Within DFT (LDA), SrHg2Sn2 (P21/m) is found to have a conventional cell volume of 259.6 Å³, a number of atoms in the cell of 10 and a volume per atom of 25.96 Å³.

Y2Ru2GeSi (Pmn21) was studied in PET-OMat-S (machine-learned potential), where its conventional cell volume equals 221.4 Å³ and its number of formula units Z equals 2.

NaCl-type BaTe was studied in DFT (LDA), where its conventional cell volume equals 325.0 Å³ and its number of formula units Z equals 4.

Within MACE-MPA-0 (machine-learned potential), trigonal CaZrN2O8 (P-3) is found to have a conventional cell volume of 137.8 Å³, a number of formula units Z of 1 and a volume per atom of 11.48 Å³.